At the r2SCAN level, GaAl (space group P-1) shows a cell volume V of 66.28 Å³ and a number of formula units Z of 2.
According to r2SCAN, In1 Ru1 Y3 (space group Fmmm, no. 69) has a cell volume V (Z = 8) of 1022 Å³.
At the r2SCAN level, Al6 Pd2 Pt1 (space group P-3m1, no. 164) shows a cell volume V of 154.2 Å³ and a number of formula units Z of 1.
At the r2SCAN level, W3Mo5 (space group Pmm2) shows a cell volume V of 125.9 Å³ and a number of atoms in the cell of 8.